Computed values

[r²SCAN + spin-orbit coupling] In2Ti2O7 [C2/m], holes: peak thermoelectric power factor per relaxation time at 300 K = 33 ×10¹⁰ W/(m K² s), peak thermoelectric power factor per relaxation time at 600 K = 43 ×10¹⁰ W/(m K² s), peak thermoelectric power factor per relaxation time at 900 K = 44 ×10¹⁰ W/(m K² s)
[r2SCAN] rhombohedral Zr2Rh3Si [R-3m, No. 166]: D(EF) = 0.52 per eV per atom
[r²SCAN+U+rVV10] rhombohedral CsCo2MnBr8 [R-3, No. 148]: calculated Eg = 0.00 eV
[r²SCAN+rVV10] rhombohedral SrCaNiZn(11-20) [R3m, No. 160], 8.3 Å slab: surface energy σ = 0.82 J/m²
[r²SCAN+rVV10] Cs2Br5Cl12 [C2/m]: distance to the convex hull = 71 meV per atom, crystal binding energy relative to isolated atoms = 1.89 eV per atom, theoretical density = 3.04 g/cm³
[SevenNet-l3i5 (machine-learned potential)] η-AuSn4 [Ccce, No. 68]: lowest optical phonon frequency at Γ (imaginary shown as negative) = 22.24 cm-1
[PBEsol] rhombohedral Si5C3 [R3m, No. 160], uniaxial strain ∥ [0001]: +2%, transverse dimensions constant (remark: without LO-TO splitting): highest phonon wavenumber at q = 0 (without LO–TO splitting) = 832 cm-1
[r2SCAN] ErMgAu [P-62m]: bulk modulus B0 = 81 GPa